Computed values

1. cubic SnZnCa2 (space group Fm-3m): DFT-r2SCAN E_hull 65 meV per atom, cohesive energy Ec 2.78 eV atom⁻¹, DOS at EF 0.18 per eV per atom, band-structure Sommerfeld coefficient γ_band 1.68 mJ/(mol K²), density 4.13 g/cm3, ΔHf (incl. SOC) -0.554 eV atom⁻¹
2. tetragonal Am2Cu3Ca4O8Cl4 (space group I4/mmm): r2SCAN+U+rVV10 E_hull 36 meV per atom, DOS at EF 0.21 per eV per atom, band-structure Sommerfeld coefficient γ_band 10.7 mJ/(mol K²), density 5.90 g/cm3, ΔHf (incl. SOC) -2.493 eV atom⁻¹
3. trigonal Al4Ce3Si6 (space group P-3m1): DFT-r2SCAN E_hull 0.0 meV per atom, cohesive energy Ec 4.67 eV atom⁻¹, DOS at EF 0.43 per eV per atom, band-structure Sommerfeld coefficient γ_band 13.1 mJ/(mol K²), density 4.24 g/cm3
4. rhombohedral Co9Nb2Y (space group R-3m): DFT-r2SCAN E_hull 44 meV per atom, cohesive energy Ec 5.01 eV atom⁻¹, DOS at EF 1.14 per eV per atom, band-structure Sommerfeld coefficient γ_band 32.3 mJ/(mol K²), density 8.41 g/cm3
5. Ni3IrPt4 (space group I4/mmm): PBEsol+DMFT coefficient of the T-linear term in the electronic heat capacity 58.072 mJ/(mol K²)
6. tetragonal GaNiPt2 (space group P4/mmm), shear strain of +4.5% between the [001] and [100] directions: PBEsol+DMFT coefficient of the T-linear term in the electronic heat capacity 17.072 mJ/(mol K²)
7. orthorhombic In4Y4La3 (space group Immm): DFT-r2SCAN E_hull 90 meV per atom, cohesive energy Ec 3.89 eV atom⁻¹, DOS at EF 0.65 per eV per atom, band-structure Sommerfeld coefficient γ_band 16.8 mJ/(mol K²), density 5.76 g/cm3
8. Pd5Ni4 (space group C2/m): PBEsol+DMFT coefficient of the T-linear term in the electronic heat capacity 127.80 mJ/(mol K²)